Simulation summary

InZnAuSc in F-43m by MVS (remark: doubtful) => density of states within about 0.2 eV of the Fermi level 0.316 states/eV per atom, mean Fermi velocity 7.816 10⁵ m/s
C7H4Ag3O5P in P21/c by r²SCAN+rVV10 => distance to the next valence band 0.00 eV